[PET-OMat-S (machine-learned potential)] monoclinic ScGa₂Al₃N₆ (C2/m): unit cell volume = 225.9 Å³, number of formula units Z = 2
[DFT-PBEsol] hexagonal carbon dioxide (P6₂22): cell volume = 72.50 Å³, number of atoms in the cell = 9
[r²SCAN+U] rhombohedral KBa₇Fe₂Ti₃Nb₃O₂₄ (R3m): volume of the conventional unit cell (hexagonal axes) = 1579 Å³, number of formula units Z = 3
[DFT-HSE06] AgCd2AlSe4 (P1): unit cell volume = 215.9 Å³, number of formula units Z = 1, volume per atom = 26.98 Å³
[DFT (LDA)] monoclinic Sc₂GeSiO₇ (Cm): volume of the unit cell = 253.5 Å³, number of formula units Z = 2
[DFT-PBE] orthorhombic ZrMo₃Fe₃Si₆ (Cmm2) (remark: not the ground state): unit cell volume (26 atoms) = 375.2 Å³
[PBE0] α-manganese(II) sulfate: unit cell volume = 295.2 Å³, number of atoms in the cell = 24
[PET-MAD-S 1.6 (machine-learned potential)] LaYScAlO6 (R3): volume of the conventional unit cell (hexagonal axes, Z = 3) = 352.6 Å³
[DFT-r2SCAN] tetragonal ErCu₂Ge₂ (I4/mmm): unit-cell volume (10 atoms) = 163.8 Å³
[DFT-HSE06] trigonal La₆Co₂Mn (P-31m): cell volume = 278.8 Å³, number of formula units Z = 1, volume per atom = 30.98 Å³
[r²SCAN+rVV10] triclinic Ag₄Br₂Cl₅ (P-1): unit cell volume (Z = 1) = 279.1 Å³, volume per atom = 25.37 Å³
[DFT-PBEsol] RbTaO3 (R3m): cell volume (hexagonal axes, Z = 3) = 196.3 Å³